Simulation summary

Within DFT (r2SCAN), a rhenium–vacancy defect pair (Re_W–V_S) in 2H-WS₂ is found to have a lowest energy found relative to the nearest pair (charge +1, 3.96 Å apart) of 0.12 eV, a lowest energy found relative to the nearest pair (charge +1, 4.6 Å apart) of 0.09 eV and a lowest energy found relative to the nearest pair (charge +1, 5.06 Å apart) of 0.07 eV.